Calculated properties

Ag$_{2}$PdO$_{2}$ (space group Immm) | DFT-r2SCAN | vibrational entropy (50 K): 27.0 J/(mol K) | vibrational entropy (100 K): 64.0 J/(mol K) | vibrational entropy (200 K): 121.0 J/(mol K) | vibrational entropy (298 K): 162.0 J/(mol K) | vibrational entropy (600 K): 243.0 J/(mol K) | vibrational entropy (1000 K): 305.5 J/(mol K)
K(HF)(H$_{2}$PO$_{4}$) (space group P2$_{1}$/c) | DFT-r2SCAN | vibrational entropy (50 K): 23 J/(mol K) | vibrational entropy (100 K): 62 J/(mol K) | vibrational entropy (200 K): 125 J/(mol K) | vibrational entropy (298 K): 174 J/(mol K) | vibrational entropy (600 K): 288 J/(mol K) | vibrational entropy (1000 K): 391 J/(mol K)
BiP4O12 (space group C2/c) | DFT-r2SCAN | vibrational entropy (50 K): 24 J/(mol K) | vibrational entropy (100 K): 76 J/(mol K) | vibrational entropy (200 K): 185 J/(mol K) | vibrational entropy (298 K): 280 J/(mol K) | vibrational entropy (600 K): 505 J/(mol K) | vibrational entropy (1000 K): 700 J/(mol K)
NiInTeO$_{6}$ (space group P4$_{2}$nm) | r2SCAN+U | vibrational entropy (50 K): 9.0 J/(mol K) | vibrational entropy (100 K): 36.9 J/(mol K) | vibrational entropy (200 K): 104.4 J/(mol K) | vibrational entropy (298 K): 163.8 J/(mol K) | vibrational entropy (600 K): 297.0 J/(mol K) | vibrational entropy (1000 K): 405.9 J/(mol K)
Pr(SO$_{4}$)Cl (space group P2$_{1}$/c) | DFT-r2SCAN | vibrational entropy (50 K): 13.3 J/(mol K) | vibrational entropy (100 K): 45.5 J/(mol K) | vibrational entropy (200 K): 104.3 J/(mol K) | vibrational entropy (298 K): 149.1 J/(mol K) | vibrational entropy (600 K): 246.4 J/(mol K) | vibrational entropy (1000 K): 329.0 J/(mol K)
LaBiO$_{2}$Te (space group I4mm) | DFT-r2SCAN | vibrational entropy (50 K): 27.0 J/(mol K) | vibrational entropy (100 K): 67.0 J/(mol K) | vibrational entropy (200 K): 127.5 J/(mol K) | vibrational entropy (298 K): 170.5 J/(mol K) | vibrational entropy (600 K): 253.0 J/(mol K) | vibrational entropy (1000 K): 315.5 J/(mol K)
HoMnO3 (space group Pnma) | r2SCAN+U | vibrational entropy (50 K): 6.5 J/(mol K) | vibrational entropy (100 K): 24.0 J/(mol K) | vibrational entropy (200 K): 64.5 J/(mol K) | vibrational entropy (298 K): 99.5 J/(mol K) | vibrational entropy (600 K): 175.5 J/(mol K) | vibrational entropy (1000 K): 237.0 J/(mol K)
NaAuF4 (space group I4/mcm) | DFT-r2SCAN | vibrational entropy (50 K): 18.6 J/(mol K) | vibrational entropy (100 K): 55.2 J/(mol K) | vibrational entropy (200 K): 120.0 J/(mol K) | vibrational entropy (298 K): 167.4 J/(mol K) | vibrational entropy (600 K): 263.4 J/(mol K) | vibrational entropy (1000 K): 337.2 J/(mol K)
rhodium triphosphide (RhP3) (space group Im$\bar{3}$) | DFT-r2SCAN | vibrational entropy (50 K): 2.0 J/(mol K) | vibrational entropy (100 K): 12.8 J/(mol K) | vibrational entropy (200 K): 46.0 J/(mol K) | vibrational entropy (298 K): 75.6 J/(mol K) | vibrational entropy (600 K): 138.0 J/(mol K) | vibrational entropy (1000 K): 187.6 J/(mol K)
LaCu3S3 (space group R-3) | DFT-r2SCAN | vibrational entropy (50 K): 30.8 J/(mol K) | vibrational entropy (100 K): 89.6 J/(mol K) | vibrational entropy (200 K): 182.0 J/(mol K) | vibrational entropy (298 K): 245.0 J/(mol K) | vibrational entropy (600 K): 362.6 J/(mol K) | vibrational entropy (1000 K): 450.8 J/(mol K)
Ba$_{6}$N$_{3}$HCl$_{2}$ (space group P$\bar{3}$m1) | r2SCAN+rVV10 | vibrational entropy (50 K): 71 J/(mol K) | vibrational entropy (100 K): 184 J/(mol K) | vibrational entropy (200 K): 343 J/(mol K) | vibrational entropy (298 K): 450 J/(mol K) | vibrational entropy (600 K): 649 J/(mol K) | vibrational entropy (1000 K): 799 J/(mol K)
BiScS3 (space group P21/m) | r2SCAN+rVV10 | vibrational entropy (50 K): 22.0 J/(mol K) | vibrational entropy (100 K): 57.0 J/(mol K) | vibrational entropy (200 K): 118.5 J/(mol K) | vibrational entropy (298 K): 162.5 J/(mol K) | vibrational entropy (600 K): 246.0 J/(mol K) | vibrational entropy (1000 K): 309.0 J/(mol K)
BaLaCuTe$_{3}$ (space group Pnma) | r2SCAN+rVV10 | vibrational entropy (50 K): 52.2 J/(mol K) | vibrational entropy (100 K): 126.6 J/(mol K) | vibrational entropy (200 K): 221.4 J/(mol K) | vibrational entropy (298 K): 279.0 J/(mol K) | vibrational entropy (600 K): 382.8 J/(mol K) | vibrational entropy (1000 K): 459.0 J/(mol K)
ThSi2-type YSi2 (space group I41/amd) | DFT-r2SCAN | vibrational entropy (50 K): 7.8 J/(mol K) | vibrational entropy (100 K): 27.0 J/(mol K) | vibrational entropy (200 K): 61.8 J/(mol K) | vibrational entropy (298 K): 87.6 J/(mol K) | vibrational entropy (600 K): 136.8 J/(mol K) | vibrational entropy (1000 K): 174.6 J/(mol K)
La$_{3}$AlCrSe$_{7}$ (space group P1) | r2SCAN+rVV10 | vibrational entropy (50 K): 62 J/(mol K) | vibrational entropy (100 K): 178 J/(mol K) | vibrational entropy (200 K): 347 J/(mol K) | vibrational entropy (298 K): 457 J/(mol K) | vibrational entropy (600 K): 661 J/(mol K) | vibrational entropy (1000 K): 812 J/(mol K)
orthorhombic zinc monoantimonide (ZnSb) (space group Pbca) | DFT-r2SCAN | vibrational entropy (50 K): 13.2 J/(mol K) | vibrational entropy (100 K): 34.6 J/(mol K) | vibrational entropy (200 K): 64.4 J/(mol K) | vibrational entropy (298 K): 83.4 J/(mol K) | vibrational entropy (600 K): 117.6 J/(mol K) | vibrational entropy (1000 K): 143.0 J/(mol K); vs experimental value: standard entropy = 82.6 J/(mol K) (rhombic, 298 K)
K2Na3P3O10 (space group C2/c) | DFT-r2SCAN | vibrational entropy (50 K): 32 J/(mol K) | vibrational entropy (100 K): 115 J/(mol K) | vibrational entropy (200 K): 265 J/(mol K) | vibrational entropy (298 K): 382 J/(mol K) | vibrational entropy (600 K): 634 J/(mol K) | vibrational entropy (1000 K): 844 J/(mol K)
BaNiCr2O8 (space group R-3) | r2SCAN+U | vibrational entropy (50 K): 22 J/(mol K) | vibrational entropy (100 K): 72 J/(mol K) | vibrational entropy (200 K): 172 J/(mol K) | vibrational entropy (298 K): 251 J/(mol K) | vibrational entropy (600 K): 424 J/(mol K) | vibrational entropy (1000 K): 566 J/(mol K)
Zr$_{2}$Cd (space group I4/mmm) | DFT-r2SCAN | vibrational entropy (50 K): 14.7 J/(mol K) | vibrational entropy (100 K): 45.6 J/(mol K) | vibrational entropy (200 K): 90.0 J/(mol K) | vibrational entropy (298 K): 118.5 J/(mol K) | vibrational entropy (600 K): 169.8 J/(mol K) | vibrational entropy (1000 K): 207.9 J/(mol K)
antiperovskite Sr3SnO (space group Pm-3m) | r2SCAN+rVV10 | vibrational entropy (50 K): 28.0 J/(mol K) | vibrational entropy (100 K): 76.5 J/(mol K) | vibrational entropy (200 K): 146.5 J/(mol K) | vibrational entropy (298 K): 192.5 J/(mol K) | vibrational entropy (600 K): 277.5 J/(mol K) | vibrational entropy (1000 K): 340.5 J/(mol K)
CuScS$_{2}$ (space group P3m1) | DFT-r2SCAN | vibrational entropy (50 K): 9.6 J/(mol K) | vibrational entropy (100 K): 34.0 J/(mol K) | vibrational entropy (200 K): 81.2 J/(mol K) | vibrational entropy (298 K): 115.6 J/(mol K) | vibrational entropy (600 K): 181.6 J/(mol K) | vibrational entropy (1000 K): 232.0 J/(mol K)
BaIn$_{2}$O$_{4}$ (space group P2$_{1}$/m) | DFT-r2SCAN | vibrational entropy (50 K): 14.0 J/(mol K) | vibrational entropy (100 K): 47.6 J/(mol K) | vibrational entropy (200 K): 114.1 J/(mol K) | vibrational entropy (298 K): 168.0 J/(mol K) | vibrational entropy (600 K): 278.6 J/(mol K) | vibrational entropy (1000 K): 365.4 J/(mol K)
BaMnAsO$_{6}$ (space group P312) | r2SCAN+U | vibrational entropy (50 K): 17.1 J/(mol K) | vibrational entropy (100 K): 51.3 J/(mol K) | vibrational entropy (200 K): 119.7 J/(mol K) | vibrational entropy (298 K): 180.9 J/(mol K) | vibrational entropy (600 K): 314.1 J/(mol K) | vibrational entropy (1000 K): 423.0 J/(mol K)
In$_{4}$GeSb$_{2}$Te (space group I$\bar{4}$2m) | r2SCAN+rVV10 | vibrational entropy (50 K): 68.0 J/(mol K) | vibrational entropy (100 K): 154.4 J/(mol K) | vibrational entropy (200 K): 272.8 J/(mol K) | vibrational entropy (298 K): 348.0 J/(mol K) | vibrational entropy (600 K): 484.8 J/(mol K) | vibrational entropy (1000 K): 586.4 J/(mol K)